{"compound": "scandium(III) selenide (001) on Ca4As2O(001)", "method": "r2SCAN+rVV10", "ideal work of separation [J/m²]": 0.652, "shortest nearest-neighbour distance across the interface [Å]": 2.79, "interfacial dipole [eV]": 0.920}
{"compound": "HfSiS(001) on tantalum trisulfide (10-2)", "method": "r2SCAN+rVV10", "ideal work of separation [J/m²]": 0.27, "shortest nearest-neighbour distance across the interface [Å]": 2.79, "Φ(film) − Φ(substrate) [eV]": -0.08}
{"compound": "rubidium fluoride (100) on rhombohedral barium titanate (11-20)", "method": "r2SCAN+rVV10", "ideal work of separation [J/m²]": 0.39, "shortest nearest-neighbour distance across the interface [Å]": 2.59, "interfacial dipole [eV]": -1.95}
{"compound": "molybdenum disilicide (001) on scandium monosulfide (100)", "method": "r2SCAN+rVV10", "ideal work of separation [J/m²]": 1.65, "shortest nearest-neighbour distance across the interface [Å]": 2.72, "Φ(film) − Φ(substrate) [eV]": 1.85}
{"compound": "platinum(111) on rhodium(111)", "method": "r2SCAN+rVV10", "ideal work of separation [J/m²]": 4.50, "shortest nearest-neighbour distance across the interface [Å]": 2.73, "Φ(film) − Φ(substrate) [eV]": 0.554}
{"compound": "strontium titanate (110) on SiGe(110)", "method": "r2SCAN+rVV10", "ideal work of separation [J/m²]": 1.80, "shortest nearest-neighbour distance across the interface [Å]": 1.71, "interfacial dipole [eV]": -1.23}
{"compound": "TiGa3(112) on SmRh(110)", "method": "r2SCAN+rVV10", "ideal work of separation [J/m²]": 2.54, "shortest nearest-neighbour distance across the interface [Å]": 2.52, "Φ(film) − Φ(substrate) [eV]": 0.783}
{"compound": "Al2SiO5(101) (andalusite type) with an iridium(111) overlayer", "method": "r2SCAN+rVV10", "remark": "this method failed a lab check: a work of adhesion's change between two substrates", "ideal work of separation [J/m²]": 0.87, "work of adhesion (limited to the metal's work of cohesion) [J/m²]": 0.87, "equilibrium wetting angle θ_eq [deg]": 134}
{"compound": "copper aluminum ditelluride (103) on silver indium sulfide (103)", "method": "r2SCAN+rVV10", "work of separation W_sep [J/m²]": 1.54, "smallest atom-to-atom distance between the two slabs [Å]": 2.25, "interfacial dipole [eV]": -0.32}
{"compound": "molybdenum(100) on aluminum antimonide (100), lattice match 2", "method": "r2SCAN+rVV10", "remark": "this method failed a lab check: work of separation", "ideal work of separation [J/m²]": 3.87}
{"compound": "CaAgP(10-10) on cubic copper(I) iodide (111)A", "method": "r2SCAN+rVV10", "ideal work of separation [J/m²]": 1.37, "shortest nearest-neighbour distance across the interface [Å]": 2.29, "interfacial dipole [eV]": -1.79}
{"compound": "SrN6(001) on silicon(110)", "method": "r2SCAN+rVV10", "ideal work of separation [J/m²]": 0.967, "shortest nearest-neighbour distance across the interface [Å]": 1.78, "interfacial dipole [eV]": -0.136}
{"compound": "dinickel silicide (001) on K3OI(100)", "method": "r2SCAN+rVV10", "remark": "this method failed a lab check: work of separation", "ideal work of separation [J/m²]": 1.99}
{"compound": "Nb2Se3(10-1) on palladium(110)", "method": "r2SCAN+rVV10", "ideal work of separation [J/m²]": 1.72, "shortest nearest-neighbour distance across the interface [Å]": 2.34, "Φ(film) − Φ(substrate) [eV]": -0.01}
{"compound": "tungsten disilicide (001) on barium hexafluorotitanate (10-10)", "method": "r2SCAN+rVV10", "remark": "this method failed a lab check: work of separation", "ideal work of separation [J/m²]": 0.38}
{"compound": "LiAlSi(110) on Ba2NF(10-14)", "method": "r2SCAN+rVV10", "ideal work of separation [J/m²]": 0.994, "shortest nearest-neighbour distance across the interface [Å]": 1.86, "interfacial dipole [eV]": 2.79}
{"compound": "P-3m1 TiSe2(0001) on R-3m Bi2Te2S(0001)", "method": "r2SCAN+rVV10", "remark": "this method failed a lab check: work of separation", "ideal work of separation [J/m²]": 0.253}
{"compound": "strontium fluoride (111) on tetragonal hafnium oxide (101)", "method": "r2SCAN+rVV10", "ideal work of separation [J/m²]": 1.09, "shortest nearest-neighbour distance across the interface [Å]": 2.09, "interfacial dipole [eV]": -1.31}
{"compound": "titanium diantimonide (110) on lanthanum oxyfluoride (001)", "method": "r2SCAN+rVV10", "remark": "this method failed a lab check: work of separation", "ideal work of separation [J/m²]": 1.29}
{"compound": "LuPd(110) on dihafnium sulfide (0001)", "method": "r2SCAN+rVV10", "ideal work of separation [J/m²]": 2.92, "shortest nearest-neighbour distance across the interface [Å]": 2.68, "Φ(film) − Φ(substrate) [eV]": -0.964}
{"compound": "platinum silicide (101) on indium monoselenide (0001) (P-6m2)", "method": "r2SCAN+rVV10", "remark": "this method failed a lab check: work of separation", "ideal work of separation [J/m²]": 0.432}
{"compound": "bismuth niobate (110) on hexagonal boron nitride (0001)", "method": "r2SCAN+rVV10", "ideal work of separation [J/m²]": 0.239, "shortest nearest-neighbour distance across the interface [Å]": 2.54, "interfacial dipole [eV]": 0.0618}
{"compound": "I4/mmm Sr2ZnN2(110) on P21/m TiS3(001)", "method": "r2SCAN+rVV10", "ideal work of separation [J/m²]": 0.595, "shortest nearest-neighbour distance across the interface [Å]": 3.13, "interfacial dipole [eV]": -1.84}
{"compound": "rubidium germanium iodide (110) on silver cobalt oxide (10-14)", "method": "r2SCAN+rVV10", "ideal work of separation [J/m²]": 1.22, "shortest nearest-neighbour distance across the interface [Å]": 1.84, "interfacial dipole [eV]": -0.33}
{"compound": "discandium carbide (0001) on lithium fluoride (100)", "method": "r2SCAN+rVV10", "remark": "this method failed a lab check: work of separation", "ideal work of separation [J/m²]": 0.141}
{"compound": "ErMg(100) on AgCu2PS4(010)", "method": "r2SCAN+rVV10", "remark": "this method failed a lab check: work of separation", "ideal work of separation [J/m²]": 4.03}
{"compound": "tungsten carbide (10-10) on manganese bismuth (10-10)", "method": "r2SCAN+rVV10", "ideal work of separation [J/m²]": 1.59, "shortest nearest-neighbour distance across the interface [Å]": 2.01, "Φ(film) − Φ(substrate) [eV]": 0.97}
{"compound": "aluminum(100) on mercuric iodide (001), lattice match 2", "method": "r2SCAN+rVV10", "remark": "this method failed a lab check: work of separation", "ideal work of separation [J/m²]": 0.287}
{"compound": "dinickel silicide (101) on rhombohedral molybdenum disulfide (0001)", "method": "r2SCAN+rVV10", "remark": "this method failed a lab check: work of separation", "ideal work of separation [J/m²]": 1.12}
{"compound": "dimolybdenum carbide (101) on NdGa2(0001)", "method": "r2SCAN+rVV10", "ideal work of separation [J/m²]": 3.22, "shortest nearest-neighbour distance across the interface [Å]": 2.31, "Φ(film) − Φ(substrate) [eV]": -0.318}
{"compound": "titanium disilicide (001) (Cmcm) on PdCoO2(01-12)", "method": "r2SCAN+rVV10", "ideal work of separation [J/m²]": 2.50, "shortest nearest-neighbour distance across the interface [Å]": 1.72, "Φ(film) − Φ(substrate) [eV]": -0.545}
{"compound": "YAg(110) on cobalt distannide (110)", "method": "r2SCAN+rVV10", "ideal work of separation [J/m²]": 2.18, "shortest nearest-neighbour distance across the interface [Å]": 2.60, "Φ(film) − Φ(substrate) [eV]": -1.13}